First-principles data

With AM05, we obtain for an Au substitutional on Ag (Au_Ag) (8-fold site) in Ag2CuAsO4 (P1, No. 1) (substituted fraction x = 1/10) (remark: doubtful: it includes the strain energy of another functional's geometry) a substitution energy of 1.05 eV. Calculations on a Ge substitutional on In (Ge_In) in BaInSnH (P3m1, No. 156) (substituted fraction x = 1/9) with HSE06 (remark: doubtful) yield a substitution energy of 1.00 eV. Calculations on a H substitutional on F (H_F) in K3SeO4F (I4/mcm, No. 140) (substituted fraction x = 1/4) with PBEsol yield a substitution energy of 4.94 eV. Calculations on a Mn substitutional on Pd (Mn_Pd) in PdTe5 (P2/m, No. 10) (substituted fraction x = 1/4) with r2SCAN+rVV10 (remark: doubtful: it includes the strain energy of another functional's geometry) yield a substitution energy of 0.04 eV. Calculations on an As substitutional on Se (As_Se) (site 3 of 7) in TiSn3SSe7 (Pm, No. 6) (substituted fraction x = 1/14) with N12 (remark: doubtful: it includes the strain energy of another functional's geometry) yield a substitution energy of 1.42 eV. With r2SCAN+rVV10, we obtain for a Pb substitutional on As (Pb_As) in BaLaNi2As2 (P-3m1, No. 164) (substituted fraction x = 1/8) a substitution energy of 2.25 eV. Calculations on As substituting for Si in Ge8SiC (Imm2) (1 in 5) with r²SCAN yield a substitution energy of 0.30 eV. With r2SCAN+SOC, we obtain for a Te substitutional on W (Te_W) in C40 tungsten silicide (substituted fraction x = 1/9) a substitution energy of 7.05 eV. Calculations on an O substitutional on C (O_C) (next to 6 Zr) in ZrTaCSn (P-3m1, No. 164) (substituted fraction x = 1/8) with PBEsol yield a substitution energy of -2.88 eV. Calculations on a B substitutional on O (B_O) (4-fold site) in lead tetroxide (Pb3O4) (Pbam, No. 55) (substituted fraction x = 1/16) with LDA (remark: doubtful: it relaxed to a cell whose proportions differ from the given one's by over 8%) yield a substitution energy of 6.35 eV. Calculations on a Ge substitutional on Si (Ge_Si) (site 2 of 3) in CoSi4 (P3_121, No. 152) (substituted fraction x = 1/24) with optPBE-vdW (remark: doubtful: it includes the strain energy of another functional's geometry) yield a substitution energy of 0.17 eV. With PBEsol, we obtain for an Ag substitutional on Au (Ag_Au) in Au2Cu (I4/mmm, No. 139) (substituted fraction x = 1/18) a substitution energy of 0.04 eV. Calculations on a Hf substitutional on Ti (Hf_Ti) (next to 4 Co, 4 Mo and 6 Ti) in Ti4MoCo3 (P4/mmm, No. 123) (substituted fraction x = 1/16) with PBEsol yield a substitution energy of 0.38 eV. Calculations on a Sc substitutional on Nb (Sc_Nb) in NbW5Mo2 (I4/mmm, No. 139) (substituted fraction x = 1/4) with r²SCAN yield a substitution energy of 0.90 eV. Calculations on a Ga substitutional on Ge (Ga_Ge) in chalcopyrite zinc germanium diarsenide (I-42d, No. 122) (substituted fraction x = 1/10) with LDA (remark: doubtful: it includes the strain energy of another functional's geometry) yield a substitution energy of -0.30 eV. With LDA, we obtain for an As substitutional on Sn (As_Sn) (next to 2 Ge and 2 Si) in SnGe4Si (P1, No. 1) (substituted fraction x = 1/4) (remark: doubtful: it includes the strain energy of another functional's geometry) a substitution energy of 0.31 eV. With PBEsol, we obtain for a Zn substitutional on Al (Zn_Al) in CrFe2AlB4 (Pmmm, No. 47) (substituted fraction x = 1/4) a substitution energy of 0.59 eV. Calculations on Ta substituting for Ca in CaPd2Sb (Pnma) (1 in 8) with r²SCAN yield a substitution energy of 3.13 eV. Calculations on a P substitutional on N (P_N) (next to 3 In, 2 Sc and 1 Y) in Y2ScInN4 (Pmm2, No. 25) (substituted fraction x = 1/16) with r2SCAN+SOC (remark: doubtful: it includes the strain energy of another functional's geometry) yield a substitution energy of 1.73 eV. Calculations on B substituting for O in La3BiO (R-3m) (1 in 7) with r²SCAN yield a substitution energy of 5.65 eV. Calculations on a Gd substitutional (Gd_W) in α-wolfram (substituted fraction x = 1/32) with HSE06 (remark: doubtful: it includes the strain energy of another functional's geometry) yield a substitution energy of 3.06 eV. With r²SCAN, we obtain for a Si substitutional on As (Si_As) in LaRhAsO (P4/nmm, No. 129) (substituted fraction x = 1/8) a substitution energy of -0.15 eV. With r2SCAN+D3(BJ)-ATM, we obtain for a Re substitutional on Ta (Re_Ta) in Ba2LaTaO6 (R-3, No. 148) (substituted fraction x = 1/4) a substitution energy of 5.65 eV. With r²SCAN, we obtain for a W substitutional on Pd (W_Pd) (4-fold site) in dipalladium silicide (Pd2Si) (P31m, No. 157) (substituted fraction x = 1/18) a substitution energy of 3.07 eV.